Calculated properties

Compound & Space group & Case & Functional & Remark & Result & experimental value \\
\hline
WTa$_8$ & #139 & - & DFT (r2SCAN) & - & Δ$_{SC}$ 0.89 meV; spread in the pairing gap Δ 32 %; λ$_L$ 39 nm; coherence length ξ 71 nm; Sommerfeld constant γ including the electron-phonon factor (1 + λ) 41 mJ/(K² mol of formula units); electronic density of states N(E$_F$) for both spin directions 1.07 per eV per atom & - \\
ScIn2AlN4 & I-4 & (100) surface, 12.0 Å film & PET-OMat-S (machine-learned potential) & - & surface energy γ 2.58 J/m² & - \\
AlCu$_2$BiSe$_4$ & #121 & n-type carriers & r2SCAN with spin–orbit coupling & The undoped crystal's own electrons and holes change the coefficient by 10 μV/K or more up to 10¹⁹ per cm³ at 300 K, up to 10²⁰ at 600 K and up to 10²⁰ at 900 K, and the second set's often at heavier doping and lower temperature too. Those values, of which some even have their sign reversed, hang on the gap, and on giving electrons and holes the same relaxation time. r2SCAN usually makes a gap too narrow. HSE06 gives these bands a gap of 0.38 eV & thermopower at 300 K for a doping level of 1e+18 cm⁻³ 63 μV/K; thermopower at 300 K for a doping level of 1e+19 cm⁻³ -181 μV/K; thermopower at 300 K for a doping level of 1e+20 cm⁻³ -111 μV/K; thermopower at 300 K for a doping level of 1e+21 cm⁻³ -29 μV/K & - \\
Zn$_4$CsAs$_3$ & #123 & - & hybrid DFT (HSE06) & - & computed energy band gap 0.59 eV & - \\
HfSiO$_4$(101) grown on Ga$_2$AsP(112) [zincblende (110)] & - & - & r2SCAN+rVV10 & - & work of interfacial separation 0.58 J/m²; d$_{min}$ (film–substrate) 1.99 Å; potential step due to the interface dipole -0.34 eV & - \\
Ba2Mg4Zn3Al & P-4m2 & - & DFT (r2SCAN) & - & computed energy band gap 0.00 eV & - \\
TiWSi & P4/nmm & - & HISS & - & min. optical phonon freq. at Γ (imag. as negative) 81.88 cm-1 & - \\
Co$_2$ScAs & #225 & compare: mixture & RPBE against the same mixture relaxed again & - & RPBE energy relative to the mixture of competing phases 317 meV/atom & - \\
Ag2IrF7 & C2/c & - & hybrid DFT (HSE06) & - & computed energy band gap 2.54 eV & - \\
Ru$_2$NbMg & #123 & - & DFT (r2SCAN) & - & Fermi-level density of states 0.44 per eV per atom & - \\
RuPN & Pmn21 & - & MACE-MPA-0 (machine-learned potential) & - & isotropic shear modulus μ (Hill approximation) 38.98 GPa; E$_{Hill}$ 106.6 GPa; highest Gamma-point phonon wavenumber of the calculated cell 346.1 cm-1; mixing enthalpy with respect to Pnnm RuN$_2$ and Pnnm RuP$_2$ 80.19 meV/atom; ν$_{VRH}$ 0.367; longitudinal sound speed in the polycrystalline material 5.220 km s⁻¹ & - \\
cubic Laves phase Ir$_2$La & - & - & DFT (r2SCAN) & - & ω$_p$ 2.5 eV; RMS Fermi speed 0.40 ×10⁶ m/s; electronic density of states N(E$_F$) for both spin directions 0.28 per eV per atom; λ$_{ep}$ 0.27; transport e-ph coupling strength (λ$_{tr}$) 0.31; phonon energy at 50% of the integrated transport EPC strength λ$_{tr}$ 9.7 meV & - \\
AlGa$_{14}$Ag & #123 & - & DFT (r2SCAN) & - & plasma frequency ω$_p$ 8.99 eV; rms Fermi velocity ⟨v_F²⟩^(1/2) 12.6 ×10⁵ m/s; resistivity–mean free path product (ρλ) 8.21 ×10⁻¹⁶ Ω m²; min. plasma freq. 8.98 eV; maximum plasma frequency 9.00 eV; resistivity–mean free path product along the best axis 8.14 ×10⁻¹⁶ Ω m² & - \\
SiO$_2$/Si(001) rough interface with C substituted for Si & - & sheet concentration of 1.69×10¹⁴ atoms/cm² & hybrid DFT (HSE06) & a lone dopant may differ; an idealized interface; this method failed its lab check & dopant segregation energy (interface minus Si bulk) -0.80 eV; dopant-induced potential step at the SiO$_2$/Si interface (positive when SiO$_2$ bands rise relative to Si) -0.05 eV & - \\
Bi$_2$SrO$_6$ & #162 & - & derived from a search for surface states (r2SCAN) & may differ on a face or cut of like energy & bulk bandgap retention at the surface with a semilocal functional 92 % & - \\
Ni$_3$Co & #166 & (0001) plane strained biaxially by +2.4% & MS-PBEl & - & net magnetization 0.96 μB per atom & unstrained Co0.25Ni0.75 (alloy, Fm-3m): saturation moment per atom 0.89 μB \\
TiW$_2$ & #63 & - & optB88-vdW & - & computed energy band gap 0.00 eV & - \\
weberite-type Nd$_{3}$NbO$_{7}$ & Cmcm, #63 & - & r2SCAN shifted to the HSE06 gap & - & refractive index n$_a$ at 589 nm 2.16; refractive index n along [010] at λ = 589 nm 2.15; refractive index along the c axis at 589 nm 2.12 & - \\
SmNaS$_2$ & #166 & positive charge carriers (holes) & r2SCAN with spin–orbit coupling & - & maximum S²σ/τ at 300 K 14 ×10¹⁰ W/(m K² s); maximum S²σ/τ at 600 K 40 ×10¹⁰ W/(m K² s); maximum S²σ/τ at 900 K 63 ×10¹⁰ W/(m K² s) & - \\
Mg$_5$La$_6$Sb & #65 & - & DFT (r2SCAN) & - & number of 5p electrons per antimony atom in filled states 3.7; E$_F$-referenced center of mass of the occupied Sb 5p partial DOS -2.63 eV & - \\
BaKI$_2$Br & #63 & - & r2SCAN+rVV10 & - & average QTAIM charge of K 0.85 e; average QTAIM charge of Ba 1.52 e; average QTAIM charge of I -0.78 e; average QTAIM charge of Br -0.81 e & - \\
MgPb$_3$Cl$_8$ & #166 & - & r2SCAN shifted to the HSE06 gap with spin–orbit coupling & - & RI (long-wavelength limit) 2.00; ε$_∞$ 3.99; real refractive index (589 nm) 2.07; Δn (long-wavelength limit) 0.119; birefringence (λ = 589 nm) 0.134; Abbe number 18 & - \\
Ce2US3 & P-3m1 & - & DFT (r2SCAN) & - & distance to the convex hull 14 meV/atom; cohesive energy E$_c$ 5.85 eV atom⁻¹; density 7.22 g cm⁻³; heat of formation with spin-orbit effects included -2.135 eV atom⁻¹ & - \\
WTiB (101) surface & #63 & - & DFT (r2SCAN) & - & surface energy γ 3.13 J/m² & - \\